Computed values

AlSiCN (No. 156)
functional: G0W0@r2SCAN
calculated electronic energy gap E<sub>g</sub> in the G0W0 approximation: 4.92 eV